When orthorhombic ordered Ga0.5Al0.5As [Pmc2_1, No. 26] is calculated with DFT (PBE), the cell volume V is 190.2 Å³, the number of atoms in the cell is 8 and the volume per atom is 23.78 Å³.
When trigonal C2SiTa [P3m1, No. 156] is calculated with DFT (PBE), the cell volume V (12 atoms) is 148.6 Å³.
We ran MACE-MPA-0 (machine-learned potential) on Sc2S [P-3m1] and found that its cell volume V is 62.59 Å³ and its number of formula units Z is 1.
When rhombohedral AlMo2SnTi4 [R-3m, No. 166] is calculated with DFT (PBE), the cell volume V (hexagonal axes, 24 atoms) is 398.5 Å³.
When tetragonal Ba2O6SnTi [P4/mmm, No. 123] is calculated with r²SCAN+rVV10, the cell volume V is 133.3 Å³ and the number of atoms in the cell is 10.
When tetragonal Co2Pd [I4/mcm, No. 140] is calculated with MACE-MPA-0 (machine-learned potential), the cell volume V (Z = 4) is 164.2 Å³ and the volume per atom is 13.69 Å³.
We ran r2SCAN meta-GGA on tetragonal AsB2Hf2Ru5 [P4/mbm, No. 127] and found that its cell volume V is 263.2 Å³ and its number of atoms in the cell is 20.
We ran r2SCAN meta-GGA on orthorhombic MoTi3 [Cmcm, No. 63] and found that its cell volume V (Z = 4) is 263.0 Å³.
We ran PET-OMat-S (machine-learned potential) on LaPd2Ge2 [I4/mmm] and found that its cell volume V (Z = 2) is 198.6 Å³.
When PdNi [Pm-3m] is calculated with r²SCAN+rVV10, the cell volume V (2 atoms) is 25.55 Å³.
When tetragonal Fe2NbZr3 [P4/mmm, No. 123] is calculated with SevenNet-0 (machine-learned potential), the cell volume V is 107.2 Å³, the number of formula units Z is 1 and the volume per atom is 17.87 Å³.
When AgTi4 [I4/mmm] is calculated with PET-OMat-S (machine-learned potential), the cell volume V (10 atoms) is 172.8 Å³.
We ran r2SCAN meta-GGA on Cs5(N3)Se2 [I4/mcm] and found that its cell volume V (40 atoms) is 1675 Å³.
When monoclinic OS3Tl2Y2 [Pm, No. 6] is calculated with DFT (PBE), the cell volume V (8 atoms) is 201.4 Å³.
When Ca3IrIn3Ge2 [P-62m] is calculated with DFT (PBEsol), the cell volume V (9 atoms) is 200.0 Å³.
We ran DFT (PBEsol) on sphalerite-type CdTe and found that its cell volume V (Z = 4) is 274.2 Å³.
When monoclinic Bi4Se5Te [Cm, No. 8] is calculated with r²SCAN+D3(BJ), the cell volume V is 601.6 Å³ and the number of formula units Z is 2.
When tetragonal Ge2LaNb2 [I4/mmm, No. 139] is calculated with r2SCAN meta-GGA, the cell volume V is 209.0 Å³, the number of formula units Z is 2 and the volume per atom is 20.90 Å³.
We ran r2SCAN meta-GGA on orthorhombic AlHfZn [Imma, No. 74] and found that its cell volume V (Z = 4) is 198.2 Å³.
When tetragonal N2NbZr [P4/mmm, No. 123] is calculated with MACE-MPA-0 (machine-learned potential), the cell volume V is 46.55 Å³, the number of formula units Z is 1 and the volume per atom is 11.64 Å³.
We ran DFT-LDA on rhombohedral ordered Sc0.5Al0.5N [R-3m, No. 166] and found that its cell volume V (hexagonal axes) is 229.0 Å³ and its number of atoms in the cell is 24.
We ran r²SCAN+rVV10 on trigonal AgAlGaNaO4 [P3m1, No. 156] and found that its cell volume V (Z = 1) is 84.32 Å³ and its volume per atom is 10.54 Å³.
When rhombohedral LaSr4 [R-3m, No. 166] is calculated with r2SCAN meta-GGA, the cell volume V (hexagonal axes, 15 atoms) is 776.1 Å³.
When Mn2W [C2/m] is calculated with r2SCAN meta-GGA (remark: doubtful), the cell volume V is 160.5 Å³ and the number of formula units Z is 4.